Simulation summary

Q: What does DFT (r2SCAN) give for rhombohedral Y3ScO6 (space group R-3, #148)?
A: The unit cell volume (hexagonal axes) is 848.4 Å³, the number of atoms in the cell is 60 and the volume per atom is 14.14 Å³.